{"formula": "Pd8Au2Te", "sg": "Immm", "xc": "r2SCAN", "mean Bader atomic volume of palladium [Å^3]": 16.3, "mean Bader atomic volume of gold [Å^3]": 18.0, "mean Bader atomic volume of tellurium [Å^3]": 18.1}